With r2SCAN, we obtain for Ca2AlRuO6 (C2/m) an E above hull of 0.0 meV atom⁻¹, a cohesive energy of the solid of 5.72 eV atom⁻¹ and a mass density of 4.71 g/cm^3. With r2SCAN+U, we obtain for KLi3Cu4F12 (C2/m) an E above hull of 31 meV atom⁻¹ and a mass density of 4.09 g/cm^3. Experiment gives Na3Au(S2O3)2·2H2O (P21/c) a density of 3.09 g/cm³ (298 K). With r2SCAN, we obtain for Na3Au(S2O3)2·2H2O (P2_1/c) an E above hull of 49 meV atom⁻¹, a cohesive energy of the solid of 3.84 eV atom⁻¹, a mass density of 3.15 g/cm^3 and a formation energy with SOC of -1.309 eV atom⁻¹. With r2SCAN+rVV10, we obtain for Cs6CdO4 (P6_3mc) an E above hull of 2 meV atom⁻¹, a cohesive energy of the solid of 2.83 eV atom⁻¹ and a mass density of 5.75 g/cm^3. With r2SCAN+rVV10, we obtain for Ba2CdTe3 (Pnma) an E above hull of 0.0 meV atom⁻¹, a cohesive energy of the solid of 3.80 eV atom⁻¹, a mass density of 5.70 g/cm^3 and a formation energy with SOC of -1.582 eV atom⁻¹. Calculations on K2EuF6 (Immm) with r2SCAN yield an E above hull of 0.0 meV atom⁻¹, a cohesive energy of the solid of 4.17 eV atom⁻¹ and a mass density of 3.83 g/cm^3. With r2SCAN+rVV10, we obtain for C16H20Cu2MgN2O22 (P-1) an E above hull of 209 meV atom⁻¹, a cohesive energy of the solid of 4.80 eV atom⁻¹ and a mass density of 2.18 g/cm^3. Calculations on BaY(PO4)2 (C2/m) with r2SCAN yield an E above hull of 127 meV atom⁻¹, a cohesive energy of the solid of 5.88 eV atom⁻¹ and a mass density of 3.62 g/cm^3.